Simulation summary

| Crystal | Space group | Method | Result |
|---|---|---|---|
| TlCu2SnCl8 | P-1 | r²SCAN+rVV10 shifted to the HSE06 gap | calculated absorption onset energy minus bandgap 0.03 eV; energy at which direct absorption first reaches 10 per micrometre 1.10 eV; direct optical absorption coefficient α at λ = 589 nm 1.1 per μm; maximum theoretical PV efficiency for a 0.5-micrometer-thick absorber (direct absorption only) 24.7 % |
| C16H12CdN10O6 | P-1 | r²SCAN+rVV10 shifted to the HSE06 gap | calculated absorption onset energy minus bandgap 0.07 eV; energy at which direct absorption first reaches 10 per micrometre 3.22 eV; direct optical absorption coefficient α at λ = 589 nm 0.00 per μm; maximum theoretical PV efficiency for a 0.5-micrometer-thick absorber (direct absorption only) 2.9 % |
| RbKAgF6 | Cm, monoclinic | r²SCAN shifted to the HSE06 gap | calculated absorption onset energy minus bandgap 0.33 eV; energy at which direct absorption first reaches 10 per micrometre 2.67 eV; direct optical absorption coefficient α at λ = 589 nm 0.00 per μm; maximum theoretical PV efficiency for a 0.5-micrometer-thick absorber (direct absorption only) 8.9 % |
| C44H32 | P-1, triclinic | r²SCAN+rVV10 shifted to the HSE06 gap | calculated absorption onset energy minus bandgap 0.02 eV; direct optical absorption coefficient α at λ = 589 nm 13 per μm; maximum theoretical PV efficiency for a 0.5-micrometer-thick absorber (direct absorption only) 30.8 % |
| RbCdGeAs2 | P-1, triclinic | r²SCAN+rVV10 shifted to the HSE06 gap | calculated absorption onset energy minus bandgap 0.35 eV; energy at which direct absorption first reaches 10 per micrometre 2.10 eV; direct optical absorption coefficient α at λ = 589 nm 10 per μm; maximum theoretical PV efficiency for a 0.5-micrometer-thick absorber (direct absorption only) 23.7 % |
| CsAcMnTe3 | P21/m, monoclinic | r²SCAN+rVV10 shifted to the HSE06 gap | calculated absorption onset energy minus bandgap 0.27 eV; energy at which direct absorption first reaches 10 per micrometre 2.85 eV; direct optical absorption coefficient α at λ = 589 nm 0.00 per μm; maximum theoretical PV efficiency for a 0.5-micrometer-thick absorber (direct absorption only) 7.8 % |
| Hf3TeCl7 | Cm | r²SCAN+rVV10 shifted to the HSE06 gap | calculated absorption onset energy minus bandgap 0.22 eV; energy at which direct absorption first reaches 10 per micrometre 2.85 eV; direct optical absorption coefficient α at λ = 589 nm 1.5 per μm; maximum theoretical PV efficiency for a 0.5-micrometer-thick absorber (direct absorption only) 20.9 % |
| Tl2HgF8 | C2/m, monoclinic | r²SCAN shifted to the HSE06 gap | calculated absorption onset energy minus bandgap 1.01 eV; energy at which direct absorption first reaches 10 per micrometre 4.61 eV; direct optical absorption coefficient α at λ = 589 nm 0.00 per μm; maximum theoretical PV efficiency for a 0.5-micrometer-thick absorber (direct absorption only) 2.2 % |